Q: What does optPBE-vdW give for the BaAgSbSe3 (010) surface [P21/m] (thickness t = 12.7 Å) (remark: doubtful: it includes the strain energy of another functional's geometry)?
A: The surface energy is 0.53 J/m².

Q: What does r²SCAN give for the MgGe(PO4)2 (10-1) surface [C2/m] (O termination above 3 O)?
A: The surface energy is 0.81 J/m².

Q: What does r²SCAN give for the Fe8PdGa7Te8O48 (11-1) surface [C2]?
A: The surface energy is 1.02 J/m².

Task: estimate the r²SCAN result for the LaOSe (102) surface [P21/c].
Answer: surface energy 0.44 J/m²

Q: What does r²SCAN+rVV10 give for the AgCu2AsTe4 (105) surface [I-42m]?
A: The surface energy is 0.48 J/m².

Task: estimate the r²SCAN+rVV10 result for the (311) surface of KBaPdTaO6 [F-43m] (remark: may be polar).
Answer: surface energy 1.57 J/m²

Task: estimate the r²SCAN result for the Tb4Rh7Sb6 (110) surface [Im-3m].
Answer: surface energy 1.30 J/m²

Task: estimate the r²SCAN+rVV10 result for the Ba2Pb5Te2 (001) surface [P4/nmm].
Answer: surface energy 0.23 J/m²

Task: estimate the r²SCAN+rVV10 result for the (100) surface of PdNi4Cu4 [I4/mmm] (7.6 Å film).
Answer: surface energy 2.25 J/m²

Task: estimate the r²SCAN result for the Ta7MnFe8Sb7Te (110) surface [F-43m].
Answer: surface energy 1.90 J/m²

Q: What does r²SCAN+U+rVV10 give for the copper metasilicate (10-10) surface [P-62m]?
A: The surface energy is 0.24 J/m².

Task: estimate the r²SCAN result for the (111) surface of LaPt [Cmcm].
Answer: surface energy 0.89 J/m²

Q: What does r²SCAN+D4 give for the (110) surface of C12TeF10 [P21]?
A: The surface energy is 0.11 J/m².

Q: What does r²SCAN give for the (100) surface of Au4InSi [P-1] (4.5 Å film) (remark: doubtful: it includes the strain energy of another functional's geometry)?
A: The surface energy is 0.65 J/m².

Task: estimate the r²SCAN+U result for the cesium trivanadate (001) surface [P21/m].
Answer: surface energy 0.19 J/m²

Task: estimate the r²SCAN result for the Ga2AsP (201) surface [P-4m2] (remark: may be polar).
Answer: surface energy 0.97 J/m²